Computed values

crystal  symmetry  theory  remark  result
Zr3Pd3Sb4  I-43d, cubic  r²SCAN  -  total spin moment 0.00 μB per formula unit
Mn2NCl  R-3m  HSEsol  not the ground state  total spin moment per formula unit 9.17 μB